First-principles data

Task: estimate the DFT (r2SCAN) result for SrMg6In6 in Immm.
Answer: average formation energy E$_{f}$ for a vacancy set 0.69 eV

Task: estimate the DFT (r2SCAN) result for hexagonal HoMgCd intermetallic in P$\bar{6}$2m.
Answer: average formation energy E$_{f}$ for a vacancy set 1.57 eV

Task: estimate the DFT (r2SCAN) result for Zr11Co4Al9 in Cmmm.
Answer: average formation energy E$_{f}$ for a vacancy set 1.25 eV

Task: estimate the DFT (r2SCAN) result for Heusler Co$_{2}$HfSn in Fm$\bar{3}$m.
Answer: average formation energy E$_{f}$ for a vacancy set 1.42 eV

Task: estimate the DFT (PBEsol) result for fcc copper.
Answer: average formation energy E$_{f}$ for a vacancy set 1.26 eV

Task: estimate the DFT (r2SCAN) result for orthorhombic Co$_{5}$Al$_{3}$ intermetallic in Cmmm.
Answer: average formation energy E$_{f}$ for a vacancy set 1.39 eV